| Crystal | Symmetry | Method | Mean atomic volume [A^3/atom] |
|---|---|---|---|
| orthorhombic W₂Au₃P₅ | Pmn2₁ | r2SCAN+rVV10 | 15.9 |
| tetragonal Ga₃PSb₂ | I4̄m2 | DFT-LDA | 24.9 |